Computed values

Calculations on a PdNiCuIn2(11-20) slab (P3m1, no. 156) (8.6 Å film) with DFT-HSE06 (remark: doubtful: it includes the strain energy of another functional's geometry) yield a surface energy of 1.04 J/m².

With DFT-r2SCAN, we obtain for the (211) surface of SrIrIn4 (Pmma) a surface energy of 0.85 J/m².